First-principles data

Within r²SCAN+rVV10, Sb3SeBr7 (space group P3m1) is found to have an occupied Br 4p band centre relative to the VBM of -2.25 eV.
Within r²SCAN+rVV10, the barium aluminum arsenide BaAl<sub>2</sub>As<sub>2</sub> (space group P2<sub>1</sub>/c, No. 14) is found to have an occupied As 4p band centre relative to the VBM of -2.51 eV.
Within r²SCAN+rVV10, the cesium copper niobium selenide Cs<sub>2</sub>CuNbSe<sub>4</sub> (space group Fddd, No. 70) is found to have an occupied Se 4p band centre relative to the VBM of -2.15 eV.